Calculations on monoclinic MgAs2 (magnesium arsenide) (space group P21/c, no. 14) with Meep, on r²SCAN+rVV10 with the gap of HSE06 yield a 365 nm extinction ratio as a wire-grid polarizer of 18.4 dB and a transmission of the wire grid at 365 nm of 72 %. With Meep, on r²SCAN, we obtain for orthorhombic Hf4Sb3Te5 (space group Pmm2, no. 25) a 365 nm extinction ratio as a wire-grid polarizer of 40.9 dB and a transmission of the wire grid at 365 nm of 62 %.